## BaMgSbF (P4/nmm)
r2SCAN results
lowest Γ-point phonon frequency excluding acoustic modes (imaginary reported as negative): 64.41 cm⁻¹
mean linear expansion coefficient α at 300 K: 15.45 ppm/°C
average Grüneisen parameter at 300 K: 1.280
CP(T = 300 K): 96.08 J/(mol K)
entropy at 298.15 K: 144.52 J/(mol K)